DFT results

Crystal & Symmetry & Case & Theory & Remark & Heat of formation [eV per atom] & expt. \\
\hline
Hf$_{2}$WSe$_{3}$Te$_{3}$ & #156 & - & HSE06 & doubtful: it includes the strain energy of another functional's geometry & -0.86 & - \\
scandium monosulfide & #194 & - & r2SCAN & - & -2.06 & ScS (NaCl type, Fm-3m): formation enthalpy = -413 kJ/mol (298 K) \\
Ba$_{5}$(BO$_{3}$)$_{3}$Br & #20 & - & r2SCAN & - & -3.00 & - \\
In3HfBr7 & Cm & - & r2SCAN+rVV10 & - & -1.09 & - \\
pre-perovskite PTO & - & - & HSE06 & - & -2.38 & PbTiO3 (tetragonal, P4mm): formation enthalpy = -1145.2 kJ/mol (298 K) \\
ZrWS$_{3}$Se & #156 & - & optB88-vdW & - & -1.12 & - \\
BaAuInO$_{4}$ & #12 & - & r2SCAN & - & -1.62 & - \\
TeSe$_{2}$ & #92 & - & SCAN & doubtful: it includes the strain energy of another functional's geometry & 0.09 & - \\
Sc$_{3}$Ru$_{3}$AlGe$_{2}$ & #189 & - & r2SCAN & - & -0.82 & - \\
Ba$_{3}$Ge$_{2}$P$_{4}$ & #14 & - & r2SCAN+rVV10 & - & -0.93 & - \\
Ga$_{7}$P$_{3}$As$_{2}$Sb$_{2}$ & #160 & - & optB86b-vdW & doubtful: it includes the strain energy of another functional's geometry & -0.24 & - \\
Ca2PdPt3 & R-3m & - & r2SCAN & - & -0.95 & - \\
Ni$_{2}$FeSbO$_{6}$ & #146 & - & r2SCAN+U & - & -1.51 & - \\
Y2ZnGe3 & P-6m2 & - & r2SCAN+SOC & - & -0.67 & - \\
CsRbV$_{2}$Br$_{8}$ & #148 & - & r2SCAN+U+rVV10 & - & -1.33 & - \\
CaPt$_{4}$Ga$_{2}$ & #139 & - & r2SCAN & - & -0.67 & - \\
CaBi(AsO$_{4}$)$_{2}$ & #82 & - & r2SCAN & - & -1.69 & - \\
SrCa$_{3}$N$_{4}$H$_{2}$ & #1 & - & PET-OMat-S (machine-learned potential) & - & -0.62 & - \\
Ga$_{4}$P$_{3}$Sb & #121 & - & LDA & - & -0.30 & - \\
VFe$_{3}$Co & #11 & - & r2SCAN & - & -0.13 & - \\
YMgO & Cmce & - & r2SCAN & - & -2.13 & - \\
Ti4Cu2O & Fd-3m & no spin & r2SCAN & - & -0.96 & - \\
lithium gallium hydride & #63 & - & r2SCAN & - & -0.15 & - \\
Ba$_{3}$Pd$_{4}$Si$_{4}$ & #71 & - & r2SCAN & - & -0.68 & - \\